r2SCAN meta-GGA predicts that RuNb₂O₆ (ruthenium niobium oxide) (space group Pbcn) has a unit cell volume of 403.2 Å³ and a number of atoms in the cell of 36.